Formula & Space group & System & Theory & Remark & Result \\
\hline
rhombohedral Rb3Tl3MnCl8 & R-3m & - & r2SCAN+U+rVV10 & - & saturation magnetisation μ_0M_s 0.11 T \\
triclinic HgB4O6F2 & P-1 & - & r2SCAN shifted to the HSE06 gap & - & long-wavelength refractive index 1.61; optical permittivity ε_opt 2.59; n at 589 nm 1.63; double refraction at long wavelengths 0.156; Δn(589 nm) 0.170; Abbe value 51 \\
GeSi & P21 & - & r2SCAN & - & per-atom electron population of the occupied Ge(4s) states 1.3; VBM-referenced center of mass of the occupied Ge 4s partial DOS -9.33 eV; per-atom electron population of the occupied Ge(4p) states 2.8; VBM-referenced center of mass of the occupied Ge 4p partial DOS -3.68 eV; per-atom electron population of the occupied Si(3p) states 2.7; VBM-referenced center of mass of the occupied Si 3p partial DOS -3.88 eV \\
trigonal Ba3Zr2TiO9 & P-3m1 & hole-type charge carriers & r2SCAN + SOC & - & S at carrier concentration 1e+18 cm⁻³ and T = 600 K 811 μV/K; S at carrier concentration 1e+19 cm⁻³ and T = 600 K 613 μV/K; S at carrier concentration 1e+20 cm⁻³ and T = 600 K 415 μV/K; S at carrier concentration 1e+21 cm⁻³ and T = 600 K 218 μV/K \\
orthorhombic Ba2GdInTe5 & Cmc21 & structure relaxed with r2SCAN+rVV10 & B3LYP & - & calculated band gap Eg 1.73 eV \\
full-Heusler Ru2HfAl & - & - & r2SCAN & - & Bader partial charge averaged over Ru sites -1.65 e; Bader partial charge averaged over Hf sites 1.59 e; Bader partial charge averaged over Al sites 1.70 e \\
RbGdSiSe4 & P21 & - & r2SCAN+rVV10 shifted to the HSE06 gap & - & direct absorption onset at α = 1 μm⁻¹ 3.25 eV; calculated energy difference ΔE (absorption onset minus band gap) 0.15 eV; direct absorption onset at α = 10 μm⁻¹ 3.87 eV; direct contribution to the absorption coefficient at 589 nm 0.00 per μm; theoretical maximum power conversion efficiency of a 0.5 μm thick solar cell from direct absorption 2.4 % \\
orthorhombic ordered GeTe0.25Se0.75 & Pmn21 & vacant Se site (Va(Se)), Wyckoff position 2a (0, 0.76, 0.03) & r2SCAN+rVV10 with HSE06 band edges & further charges may be stable; By its imaginary polar vibration the perfect crystal would distort at 0 K, and these numbers are for the undistorted form & PL band width W(300 K) for electron capture by the +2 state 0.23 eV \\